Calculated properties

Task: estimate the r2SCAN+rVV10 result for TmAgTe₂ in P-3m1, #164.
Answer: single-axis rms displacement u_rms (Ag, 298 K) 0.165 Å, single-axis rms displacement u_rms (Tm, 298 K) 0.097 Å and single-axis rms displacement u_rms (Te, 298 K) 0.097 Å

Task: estimate the DFT-r2SCAN result for the (010) surface plane of tristrontium tungstate (Sr₃WO₆) in P2₁/c, #14 (remark: perhaps lowered by a distortion).
Answer: γ_surf 0.98 J m⁻²

Q: What does r2SCAN shifted to the HSE06 gap + SOC give for GaAlTeS in P3m1, #156?
A: The calculated onset energy in excess of the band gap E_g is 0.58 eV, the direct absorption edge (α = 10 μm⁻¹) is 2.82 eV, the direct absorption coefficient at 589 nm is 1.3 per μm and the limiting efficiency of a 0.5-micrometre-thick solar cell based on the direct absorption spectrum is 18.7 %.

Q: What does r2SCAN+rVV10 give for As₂Se₂S in C2/m, #12?
A: The mean atomic volume is 23.7 Å^3/atom.